r2SCAN+U run on VxTi1−xO2 (x = 0.625) [No. 51], substitutionally disordered alloy (remark: The cell didn't keep the structure that is given, since the atoms of one kind of site moved 0.15 Å together, so its values are those of a distorted form) finished: average magnitude of the local V spin moment (atomic spheres) = 0.81 μ_B